Simulation summary

r2SCAN+rVV10 gives MgSi4C4O [P-3m1] an E_f of -0.82 eV atom⁻¹.
r2SCAN+rVV10 gives K3ScCl6 [P21/c] an E_f of -2.44 eV atom⁻¹.
WC predicts that Mg4RhAu [Cmmm] (remark: doubtful: it includes the strain energy of another functional's geometry) has an E_f of -0.40 eV atom⁻¹.
r2SCAN+rVV10 gives LiCaSnN [I4mm] an E_f of -0.72 eV atom⁻¹.
DFT-r2SCAN predicts that V2Ni9Ag [P4/mmm] has an E_f of -0.07 eV atom⁻¹.
DFT-r2SCAN gives TiNi5Ga2 [I4/mmm] an E_f of -0.40 eV atom⁻¹.
DFT-PBEsol gives WNbRuNi [Pmmm] an E_f of -0.08 eV atom⁻¹.
DFT-HSE06 predicts that Rb2NbSeCl5 [I4mm] has an E_f of -1.63 eV atom⁻¹.
DFT-HSE06 predicts that Hf3Zn2Sn [P4/mmm] has an E_f of -0.15 eV atom⁻¹.
r2SCAN+D3(BJ) predicts that AlB2N2P [P3m1] has an E_f of -0.58 eV atom⁻¹.
DFT-r2SCAN gives CrPt2Ni2 [C2/m] (remark: not the ground state) an E_f of -0.13 eV atom⁻¹.
mBEEF gives Sr2TaNO3 [Cmcm] (remark: doubtful: it includes the strain energy of another functional's geometry) an E_f of -2.74 eV atom⁻¹.
DFT-r2SCAN predicts that LuOs2Al10 [Cmcm] has an E_f of -0.49 eV atom⁻¹.
r2SCAN+rVV10 predicts that Th3OsH4O4 [P4/mmm] has an E_f of -2.30 eV atom⁻¹.
DFT-r2SCAN predicts that TlAg2HgF8 [F222] has an E_f of -1.60 eV atom⁻¹.
DFT-r2SCAN gives MoRu4Ga3 [I4/mmm] an E_f of -0.34 eV atom⁻¹.
Experimentally, ZrC (Fm-3m) has a formation enthalpy of -48.5 kcal/mol (298 K). vdW-DF-cx predicts that cubic ZrC has an E_f of -0.99 eV atom⁻¹.
DFT-r2SCAN predicts that Fe2PdSi2 [I4/mmm] (no spin) has an E_f of 0.17 eV atom⁻¹.
RPA@r2SCAN gives SrSnS2 [Amm2] an E_f of -1.52 eV atom⁻¹.
DFT-r2SCAN predicts that Ca2PbZr3O9 [Pnma] has an E_f of -3.29 eV atom⁻¹.
DFT-r2SCAN gives AlTaO4 [Cmmm] an E_f of -3.15 eV atom⁻¹.
DFT-r2SCAN predicts that Pt6AuZn5 [Immm] has an E_f of -0.52 eV atom⁻¹.
r2SCAN+rVV10 predicts that CrMnAsF [P4_2/nmc] has an E_f of -1.23 eV atom⁻¹.
PBEsol+D3(BJ) gives Rb2AgAlBr6 [Fm-3m] an E_f of -1.55 eV atom⁻¹.